Simulation summary

CaLa2SiN (P4/mmm) by PET-MAD-S 1.6 (machine-learned potential) => E_form -0.95 eV atom⁻¹